First-principles data

- PdAu2In3 (P3m1): PBEsol volume of the unit cell 125.8 Å³, number of atoms in the cell 6
- Sr2Zn4GeSi3 (P-4m2): PET-OMAD-S (machine-learned potential) unit cell volume 188.6 Å³, number of formula units Z 1
- BaPd2Ga (P63/mmc): PET-OMat-S (machine-learned potential) unit-cell volume 195.3 Å³, number of atoms in the cell 8
- Ba2AuIn (P21/m): r2SCAN unit cell volume 300.6 Å³, number of atoms in the cell 8
- Ti3Co3GeSi2 (P-62m): PBE conventional cell volume 119.4 Å³, number of formula units Z 1
- Mn2FeCoNi2 (P3m1): MEAM (force field) volume of the conventional unit cell 70.32 Å³, number of formula units Z 1, volume per atom 11.72 Å³
- Cu: r2SCAN volume of the unit cell (4 atoms) 45.89 Å³, volume per atom 11.47 Å³
- S (P3121): PBE+D3 cell volume V (3 atoms) 81.20 Å³, volume per atom 27.07 Å³
- RuCoNi (P3m1): PBE unit cell volume (3 atoms) 36.20 Å³
- TiPtCu2 (P21/m): EAM (force field) cell volume V 108.6 Å³, number of atoms in the cell 8
- ZrGa3 (Pm-3m): r2SCAN conventional cell volume 68.40 Å³, number of formula units Z 1
- Ag3CuSe2 (R32): r2SCAN unit-cell volume (hexagonal axes) 381.9 Å³, number of formula units Z 3